Simulation summary

formula, space group, functional, result
CsLi2FeO3, #59, PBE+U, volume of the conventional unit cell 265.4 Å³; number of formula units Z 2
C10H12AgN7O3, P-1, r2SCAN+rVV10, volume of the conventional unit cell 631.0 Å³; number of atoms in the cell 66